First-principles data

intermetallic Pt2ZrGa in Cmcm, dilute-limit Mn incorporation | r²SCAN (remark: it replaces Zr) | dissolution energy at saturation 0.49 eV | misfit volume ΔV -3.4 Å³ per solute atom | impurity moment μ_imp 4.2 Bohr magnetons
dinickel silicide in Pnma, dilute B_Si defect | r²SCAN | dissolution energy at saturation 0.69 eV | misfit volume ΔV -5.4 Å³ per solute atom